Calculated properties

compound & symmetry & case & theory & result \\
\hline
TiAl2 & Cmmm & (131) surface, ending in TiAl2 over TiAl2 & DFT (r2SCAN) & perpendicular relaxation of the outermost titanium atoms away from the slab's central plane -0.12 Å; perpendicular relaxation of the outermost aluminum atoms away from the slab's central plane 0.13 Å \\
layered LiRhO2(10-14) & - & terminated by LiRhO2 over LiRhO2 & DFT (r2SCAN) & perpendicular relaxation of the outermost oxygen atoms away from the slab's central plane -0.04 Å; perpendicular relaxation of the outermost rhodium atoms away from the slab's central plane 0.01 Å; perpendicular relaxation of the outermost lithium atoms away from the slab's central plane -0.05 Å \\
BaGa(BO3)F2 & P63/m & (10-12) surface, ending in F (out of OF) over O (out of OF) and F & DFT (r2SCAN) & perpendicular relaxation of the outermost fluorine atoms away from the slab's central plane -0.19 Å \\
CuC5N2H5I(121) & P-1 & terminated by I over H and 2 H & r2SCAN+rVV10 & perpendicular relaxation of the outermost iodine atoms away from the slab's central plane -0.05 Å \\
zeta-FeZn13(001) & - & terminated by a half-occupied layer of Zn over Zn and 2 Zn & DFT (r2SCAN) & perpendicular relaxation of the outermost zinc atoms away from the slab's central plane 0.02 Å \\
CaFeO2Cl(001) & C2/m & terminated by Cl over Ca & r2SCAN+U & perpendicular relaxation of the outermost chlorine atoms away from the slab's central plane 0.11 Å \\
MgMn(CO3)2(01-12) & R-3 & terminated by a half-occupied layer of C2O2 over 2 O & r2SCAN+U & perpendicular relaxation of the outermost oxygen atoms away from the slab's central plane -0.22 Å; perpendicular relaxation of the outermost carbon atoms away from the slab's central plane -0.60 Å \\
minium (trilead tetraoxide) & - & (100) surface plane, terminated by Pb (out of PbO2) over 2 O (out of PbO2) and Pb & DFT (r2SCAN) & perpendicular relaxation of the outermost lead atoms away from the slab's central plane -0.16 Å \\
Ba7B4S13(110) & C2/c & terminated by a half-occupied layer of Ba2S2 over S & r2SCAN+rVV10 & perpendicular relaxation of the outermost sulfur atoms away from the slab's central plane -0.14 Å; perpendicular relaxation of the outermost barium atoms away from the slab's central plane -1.42 Å \\
zirconium nitride bromide (ZrNBr) & R-3m & (0001) surface plane, terminated by Br over Zr & r2SCAN+rVV10 & perpendicular relaxation of the outermost bromine atoms away from the slab's central plane 0.00 Å \\
Ag2NiRhO4 & P2/m & (11-1) surface, ending in 2 O over Ag2NiRh & DFT (r2SCAN) & perpendicular relaxation of the outermost oxygen atoms away from the slab's central plane -0.11 Å \\
Ba2MgIn6(10-11) & P-3m1 & terminated by a half-occupied layer of Mg over 2 In & DFT (r2SCAN) & perpendicular relaxation of the outermost magnesium atoms away from the slab's central plane -0.54 Å \\
Mg2Pd3Cu & P-3m1 & (10-10) surface, ending in half a plane of PdCu over MgPd & DFT (r2SCAN) & perpendicular relaxation of the outermost palladium atoms away from the slab's central plane -0.24 Å; perpendicular relaxation of the outermost copper atoms away from the slab's central plane -0.16 Å \\
Laves phase U2Fe3Ge & P63/mmc & (10-11) surface, ending in half a plane of Ge over UFe & DFT (r2SCAN) & perpendicular relaxation of the outermost germanium atoms away from the slab's central plane -0.03 Å \\
AuSbTe(001) & C2/c & terminated by Te over Au & r2SCAN+rVV10 & perpendicular relaxation of the outermost tellurium atoms away from the slab's central plane 0.24 Å \\
MnP-type rhodium monosilicide(011) & - & terminated by Si over Rh & DFT (r2SCAN) & perpendicular relaxation of the outermost silicon atoms away from the slab's central plane -0.29 Å \\